{"compound": "CaSrBa2S4", "space_group": "Imma", "method": "mBEEF", "remark": "doubtful: it includes the strain energy of another functional's geometry", "energy relative to the P2/m order [meV/atom]": -0.027}